First-principles data

With r2SCAN meta-GGA, we obtain for tetragonal CuGeP2 [I-42d, tetragonal] a mean energy of the filled phosphorus 3p states measured from the Fermi level of -3.40 eV.